NpPuB8 (Cmmm) by DFT-r2SCAN -> largest site-resolved magnetic moment 4.51 μ_B, saturation magnetisation μ_0M_s 0.00 T, magnitude of the spin polarisation P at the Fermi energy 0.0 %, energy of the lowest non-ferromagnetic order relative to the ferromagnetic state -121 meV per magnetic atom
Na2Ca2Eu (P-3m1) by DFT-r2SCAN (remark: the magnetic order is undecided) -> largest site-resolved magnetic moment 7.39 μ_B, saturation magnetisation μ_0M_s 0.46 T, magnitude of the spin polarisation P at the Fermi energy 37 %, energy of the lowest non-ferromagnetic order relative to the ferromagnetic state 2 meV per magnetic atom